Simulation summary

r2SCAN+rVV10 run on NiCoSnS4 (Imma) finished: maximum local moment m_max = 2.21 μB, spontaneous magnetization = 0.09 T, modulus of the electron spin polarization P(E_F) = 100 %, E(lowest non-FM order) − E(FM) = -138 meV per magnetic atom